Compound & Space group & Theory & Bulk modulus [GPa] & measured \\
\hline
CsBaBr3 & Pnma & PET-OMat-S (machine-learned potential) & 14 & - \\
ilmenite-type manganese metastannate & R-3 & r2SCAN meta-GGA & 161 & MnSnO3 (perovskite structure, Pnma): bulk modulus = 196 GPa (powder, isothermal, zero-pressure value from 7-20 GPa data, derivative assumed 4, static compression) \\
DyHCl2 & P63/mmc & r²SCAN+rVV10 & 33 & - \\
Sc3PtGa5 & P-62m & PET-OMat-S (machine-learned potential) & 95 & - \\
Rb4Ag3F10 & I4/mmm & r2SCAN meta-GGA & 52 & - \\
Mg3HgSe4 & P-43m & GGA-PBEsol & 48 & - \\
Mn3NP & Cmcm & MACE-MPA-0 (machine-learned potential) & 99 & - \\
Mg2GeSeBrCl3 & P-3m1 & r2SCAN meta-GGA & 15 & - \\